## amorphous TiO2, Cr on Ti's site, mean over sites
DFT-HSE06 results
remark: this method missed its lab check; a learned potential made the glass; only 3 of 6 sites gave a value
vertical level above valence band (charge -2 to -1): 2.50 eV
vertical level below conduction band (charge -2 to -1): 1.72 eV

## Ta2PtPd4 (space group C2/m), (001) surface, 12.6 Å film
DFT-HSE06 results
density of states within about 0.2 eV of the Fermi level: 0.297 states/eV per atom

## TaNbWMn (space group F-43m, cubic)
DFT-r2SCAN results
mean Bader basin volume (Ta): 15.3 Å³
mean Bader basin volume (Nb): 14.2 Å³
mean Bader basin volume (W): 19.7 Å³
mean Bader basin volume (Mn): 13.7 Å³

## Mg$_{2}$Nb$_{2}$Zr (space group I4/mmm, tetragonal), using the Mg$_{2}$Hf$_{2}$Zr cell parameters
DFT-PBEsol results
density of states within about 0.2 eV of the Fermi level: 1.452 states/eV per atom

## Na$_{2}$ZrTe$_{3}$ (space group C2/m, monoclinic), (10-1) facet, atoms: as cut
HSE06, as a correction to r2SCAN+rVV10 results
surface ionisation energy by HSE06: 4.83 eV
surface electron affinity by HSE06: 3.55 eV

## GeSi$_{2}$P$_{4}$ (space group P-42m, tetragonal)
DFT-r2SCAN results
shear modulus: 55.8 GPa
Young's modulus: 133 GPa
Poisson ratio: 0.20
density: 3.11 g/cm³
hydrostatic bulk modulus: 73.0 GPa
universal anisotropy index: 0.38

## MnCo$_{4}$Cd$_{2}$In (space group Pmmm, orthorhombic)
DFT-PBEsol results
calculated band gap: 0.00 eV

## Fr$_{3}$ZnF$_{6}$ (space group Fm-3m, cubic)
DFT-r2SCAN results
field gradient Vzz (F): 11.3 ×10²¹ V/m²
field gradient's asymmetry (F): 0.00

## R-3m PdCoO2(01-15) on P63mc CdSe(10-10)
r2SCAN+rVV10 results
shortest distance across: 2.26 Å
interface dipole: -0.358 eV

## MnSi$_{2}$Bi (space group P-1, triclinic)
r2SCAN+rVV10 results
volume: 18.1 Å³/atom

## Rb$_{2}$LiNiF$_{6}$ (space group Fm-3m, cubic), ↑↓↑↓ spin stacking of (001) planes
AM05 results
remark: doubtful: the cells may differ in a second way, such as a distortion that only some of them made, so their differences needn't come from the stated change
calculated band gap: 0.00 eV

## LiZrPtGa (space group F-43m), (110) surface, 8.9 Å film
PET-OMAD-S+D3(BJ) (machine-learned potential) results
surface energy: 2.36 J/m2